compound  space group  system  functional  remark  result
Pd<sub>8</sub>In<sub>2</sub>Sn  No. 12  -  r²SCAN  -  absorption of a small sphere in water (400 to 700 nm) 22 μm²/μm³; absorption of a small sphere in water (700 to 1350 nm) 5.9 μm²/μm³
GeAsP  P21  -  r2SCAN+rVV10  -  electron mass (at 2° from c) 0.24 m_e; electron mass (across that direction) 0.31 m_e
Y<sub>2</sub>Zn<sub>3</sub>Ga<sub>4</sub>Al  No. 115  -  r²SCAN  -  unscreened plasma energy of free electrons 4.41 eV; least unscreened plasma energy over polarisations 3.31 eV; lowest plasmon 14.15 eV; sunlight absorbed by an opaque piece 40 %; daylight through a 10 nm film 15 %; width of hyperbolic range 0.00 eV
CaSc<sub>2</sub>Zn<sub>9</sub>  No. 166  -  r²SCAN  -  mean Bader charge (Ca) 1.36 e; mean Bader charge (Sc) 1.47 e; mean Bader charge (Zn) -0.48 e
HgTe<sub>2</sub>  No. 113  -  r2SCAN+rVV10  -  magnetic moment 0.0 μB/atom
face-centered cubic Au(111) on top of rhombohedral RbLaO<sub>2</sub>(10-14), coincidence cell 2  -  -  r2SCAN+rVV10 with HSE06 band edges  this method failed a lab check: a barrier's change between two metals on one substrate  electron barrier 3.06 eV; hole barrier 1.69 eV
CaAlIO<sub>6</sub>  No. 163  -  r²SCAN  -  electron effective mass 0.74 m_e
bixbyite Sc<sub>2</sub>O<sub>3</sub>  -  migration of the arsenic interstitial, +5 charge state  r²SCAN  r2SCAN's barrier changed by -0.57 eV from the smaller supercell to the larger, so it may not be converged in the cell's size  migration barrier (in all three dimensions) 1.67 eV